| compound | symmetry | functional | remark | result |
|---|---|---|---|---|
| YInGaN3 | Imm2, no. 44 | r²SCAN+rVV10 | - | unit cell volume (Z = 2) 147.2 Å³ |
| Li11Ni2N5 | P1, no. 1 | r²SCAN | - | unit cell volume (18 atoms) 209.9 Å³ |
| La3GeSe2 | C2/m, no. 12 | HSE | - | unit cell volume 350.2 Å³; number of atoms in the cell 12 |
| Ti2TcGa | P4/mmm, no. 123 | r²SCAN | - | unit cell volume (Z = 2) 122.0 Å³ |
| NdNiGa | Pnma | r²SCAN | - | unit cell volume 226.8 Å³; number of formula units Z 4 |
| La2Zn5In3 | P-4m2 | r²SCAN+SOC | - | unit cell volume 220.9 Å³; number of atoms in the cell 10 |
| PdAg | Pmmn, no. 59 | EAM (force field) | - | unit cell volume 63.16 Å³; number of atoms in the cell 4 |
| La4Ni5Cu2 | P2/m, no. 10 | r²SCAN | - | unit cell volume 217.0 Å³; number of formula units Z 1 |
| CdZnS2 | P3m1, no. 156 | DFT-LDA | - | unit cell volume (4 atoms) 85.65 Å³ |
| HfSnS2Se2 | Cm, no. 8 | r²SCAN+D3(BJ) | - | unit cell volume (12 atoms) 294.7 Å³ |
| CaCd(AsO4)(OH) | C2/c, no. 15 | r²SCAN | - | unit cell volume 971.3 Å³; number of formula units Z 8 |
| RuIr | Pm-3m | DFT-LDA | doubtful | unit cell volume (Z = 1) 28.01 Å³ |
| La2AuGe3 | Fmmm, no. 69 | r²SCAN | - | unit cell volume (48 atoms) 1140 Å³ |
| Cd11Ti(CN2)12 | C2/m, no. 12 | B3LYP | - | unit cell volume 1307 Å³; number of atoms in the cell 96 |
| NaLaZr2O6 | Fm-3m, no. 225 | r²SCAN | - | unit cell volume (40 atoms) 559.0 Å³; volume per atom 13.98 Å³ |
| Sc3InN4 | I4/mmm | r²SCAN | - | unit cell volume (16 atoms) 188.6 Å³; volume per atom 11.79 Å³ |